First-principles data

r2SCAN meta-GGA run on Ba3Sr3SSe3Te2 [Cm] finished: ΔE_f = -2.3 eV per atom
r2SCAN+rVV10 run on Cs4AsBr [C2/c] finished: ΔE_f = -1.0 eV per atom